First-principles data

Cs2CeCl4F2 (space group C2/m) | r²SCAN+rVV10 | unit-cell volume (18 atoms): 519.7 Å³
Ca3YAu4Li4 (space group Cm) | PET-MAD-S 1.6 (machine-learned potential) | unit cell volume: 519.6 Å³ | number of formula units Z: 2
β-NaFeO2 | PBEsol | cell volume V (16 atoms): 212.3 Å³
Sr3Ge2O4Te3 (space group R3m) | r²SCAN+rVV10 | unit cell volume (hexagonal axes): 826.6 Å³ | number of formula units Z: 3
SrCa3Hg8 (space group Cm) | r2SCAN (remark: doubtful) | volume of the conventional unit cell: 624.5 Å³ | number of formula units Z: 2
Ba24In16P31Cl (space group P1) | r2SCAN | unit cell volume (72 atoms): 2201 Å³
MgAl (space group R-3m) | r2SCAN | volume of the conventional unit cell (hexagonal axes): 114.0 Å³ | number of formula units Z: 3
Ti11SnN11 (space group P4/mmm) | r2SCAN | unit cell volume: 241.7 Å³ | number of formula units Z: 1 | volume per atom: 10.51 Å³